rock-salt NaBr (space group Fm-3m) by PBE -> CBM effective mass 0.32 m_0
zincblende AlAs (space group F-43m), (111)-plane biaxial strain: -1% by PBE -> CBM effective mass 0.32 m_0 [lab value: unstrained AlAs (zinc blende, F-43m): electron mass = 0.71 m_e (density-of-states)]